First-principles data

Compound  Symmetry  System  Method  Remark  Result  expt.
B2 VRu  Pm-3m  relaxed from the CsCl structure type  DFT-LDA  -  bulk modulus B0 287 GPa  -
calcium nickel silver germanide (CaNiAgGe)  P4/nmm  -  r²SCAN  -  average Bader volume of Ca 14.2 Å^3; average Bader volume of Ni 14.2 Å^3; average Bader volume of Ag 26.6 Å^3; average Bader volume of Ge 24.0 Å^3  -
Ba2SrTeO6 (0001) surface  R-3  -  r²SCAN  -  specific surface energy 1.08 J m-2  -
intermetallic TiCoRhSn  F-43m  -  r²SCAN  -  imaginary part of the interband dielectric function at 3 eV 24; imaginary part of the interband dielectric function at 5 eV 10  -
Mn3CrP6Te2O24  P1  -  r²SCAN+U shifted to the HSE06 gap  -  direct absorption edge (α = 1 μm⁻¹) 3.13 eV; calculated E_onset − Eg 0.51 eV; direct absorption edge (α = 10 μm⁻¹) 5.72 eV; linear absorption coefficient (direct transitions, 589 nm) 0.00 per μm; theoretical maximum power conversion efficiency of a 0.5 μm thick solar cell from direct absorption 1.8 %  -
Ge3TeSe2  P3m1  Ge monovacancy (V_Ge), 1b site at fractional coordinates 1/3, 2/3, 0.32, optimal growth conditions for forming this defect  r²SCAN+rVV10 with HSE06 band edges  -  E_form (EF at midgap) -0.48 eV  -
intermetallic Mg12Ag2Ga5  C2/m  -  r²SCAN  -  DOS(EF) 0.31 per eV per atom  -
intermetallic Ca8Ag2Au  C2/m  -  r²SCAN  -  average Bader volume of Ca 25.8 Å^3; average Bader volume of Ag 59.4 Å^3; average Bader volume of Au 52.4 Å^3  -
ZnMnSnF6  P-31c  -  r²SCAN+U  -  magnetisation μ0M 0.45 T  -
Ba3Bi2(PO4)4  C2/c  Ba-site K (K_Ba), Wyckoff site 8f, x = 0.22, y = 0.06, z = 0.77  HSE  further charges may be stable  trap level Et − Ev (0/-1) 0.73 eV; trap depth Ec − Et (0/-1) 4.80 eV  -
Co21Ge2B6  Fm-3m  at a temperature of 300 K  r²SCAN  -  50% thermal conductivity accumulation frequency at 100 nm grain size 76 cm⁻¹; 90% thermal conductivity accumulation frequency at 100 nm grain size 212 cm⁻¹  -
C2H7N  P2_1/c  -  r²SCAN+rVV10  -  ΔE(VB1–VB2) 0.00 eV  -
magnesium indium selenide (MgIn2Se4)  R-3m  at a temperature of 300 K  r²SCAN+rVV10  -  median group speed of heat-carrying modes in the direction of poorest heat conduction 1.3 km s⁻¹; median relaxation time of heat-carrying phonons along the lowest-κ direction 78 ps  -
cubic GeTe(110) with a CsCl-type SmRh(110) overlayer  -  -  r²SCAN+rVV10 with HSE06 band edges  this method failed a lab check: a barrier's change between two metals on one substrate; 4f levels left out  electron barrier height 0.376 eV; hole barrier height -0.0948 eV  -
Hf3Fe4Ge4  Immm  -  r²SCAN + SOC  -  Fe orbital magnetic moment (spin quantization axis along b) 0.092 Bohr magnetons; orbital moment μL of Fe for spins parallel to the a axis 0.081 Bohr magnetons  -
vanadium chromium oxide (VCrO2)  R-3m  -  SevenNet-l3i5 (machine-learned potential)  not the ground state; doubtful: it relaxed to a cell whose proportions differ from the given one's by over 8%  atomic volume 11.8 Å³ per atom  -
intermetallic DyPd2Sn  Fm-3m  -  r²SCAN  -  average Bader volume of Dy 15.1 Å^3; average Bader volume of Pd 20.2 Å^3; average Bader volume of Sn 20.9 Å^3  -
InAsSb (Sb content 25%)/AlGaSb (Al content 6.25%) heterojunction on a (001) InAs substrate  -  -  HSE06 + SOC  -  barrier height for electrons going from InAs0.75Sb0.25 to Al0.0625Ga0.9375Sb 0.875 eV; barrier height for holes going from InAs0.75Sb0.25 to Al0.0625Ga0.9375Sb -0.286 eV; calculated band gap of InAs0.75Sb0.25 0.0625 eV; calculated band gap of Al0.0625Ga0.9375Sb 0.652 eV  -
intermetallic Ta3WIr4  Pmmm  -  r²SCAN  -  atomic volume 15.6 Å³ per atom  -
intermetallic Li2Ni2Ga3 (01-12) surface  R3m  spin-unpolarized  r²SCAN  perhaps lowered by a distortion  specific surface energy 0.89 J m-2  -
LiPO3  P2_1/c  -  r²SCAN  -  energy above the ground-state hull 0.0 meV per atom; energy of cohesion 5.15 eV/atom; crystallographic density Dx 2.40 g cm⁻³  LiPO3 (monoclinic, P2/c): density 2.461 g/cm³
Ag2HgGeTe3S  Cm  -  r²SCAN+rVV10  -  bulk modulus B0 39 GPa  -
intermetallic Sr2CaRh4Sn3  P-4m2  -  r²SCAN  -  Sr-4d N(EF) per eV per Sr atom 0.33; Ca-3d N(EF) per eV per Ca atom 0.22; Rh-4d N(EF) per eV per Rh atom 0.44; Sn-5s N(EF) per eV per Sn atom 0.048; Sn-5p N(EF) per eV per Sn atom 0.45  -
La4Ga2N  I4/mmm  -  PET-MAD-S 1.6 (machine-learned potential)  -  wavenumber of the lowest-lying optical phonon at the Brillouin zone centre (negative if imaginary) 37.37 cm⁻¹  -
Li3As  P63/mmc  -  Boltzmann equation in r²SCAN  -  proportion of κL due to wave-like phonon tunnelling at 300 K (Boltzmann equation, r2SCAN) 10.72 %; anisotropy factor κ_lat(max)/κ_lat(min) at T = 300 K from the BTE with the r2SCAN meta-GGA 1.03; lowest directional κL at 300 K (r2SCAN, phonon BTE) 3.27 W/(m·K); r2SCAN BTE mode-averaged phonon linewidth normalized by frequency at 300 K 6.24 %; lattice thermal conductivity (κxx + κyy + κzz)/3 at 300 K in r2SCAN 3.32 W/(m·K)  -
intermetallic LaPd7Zn5  Imm2  -  r²SCAN  -  worst-axis ρ0λ 20.3 ×10⁻¹⁶ Ω m²  -
intermetallic Ta2MoNi  P4/mmm  -  vdW-DF3-opt1  -  DOS near EF (about ±0.2 eV) 0.913 states/eV per atom; Fermi-surface average of vF 3.357 10⁵ m/s  -
lanthanum iron aluminum carbide (La2Fe2Al2C)  C2/m  +1.6% (001) biaxial strain  MS-PBEl  -  atomic volume 19.2 Å³ per atom  -
cesium silver gallium iodide (CsAgGa2I8)  P-3  -  r²SCAN+rVV10  -  electric field gradient Vzz at Ga -0.59 ×10²¹ V/m²; asymmetry parameter of the electric field gradient at Ga 0.00; magnitude of the Ga quadrupole coupling constant 2.45 MHz; highest ν_NQR(Ga) 1.22 MHz  -
calcium telluride (CaTe2)  I4/mcm  -  HSE06 + SOC  -  conductivity-to-relaxation-time ratio (undoped, a direction, 300 K) 6.3e-05 ×10¹⁸ per Ω m s; conductivity-to-relaxation-time ratio (undoped, a direction, 600 K) 0.056 ×10¹⁸ per Ω m s; conductivity-to-relaxation-time ratio (undoped, a direction, 900 K) 0.68 ×10¹⁸ per Ω m s; intrinsic c-axis conductivity per unit relaxation time (σc/τ) at T = 300 K 9.8e-06 ×10¹⁸ per Ω m s; intrinsic c-axis conductivity per unit relaxation time (σc/τ) at T = 600 K 0.0080 ×10¹⁸ per Ω m s; intrinsic c-axis conductivity per unit relaxation time (σc/τ) at T = 900 K 0.093 ×10¹⁸ per Ω m s  -
uranium tin nitride (USnN)  P4/nmm  -  r²SCAN  -  volume-normalized absorption cross section of a small nanosphere in water (400–700 nm) 17 μm²/μm³; volume-normalized absorption cross section of a small nanosphere in water (700–1350 nm) 4.8 μm²/μm³  -
intermetallic Ca2Ir4Ga3Al  P-4m2  -  r²SCAN  -  Fermi-level density of states g(EF) in the presence of SOC 0.34 per eV per atom  -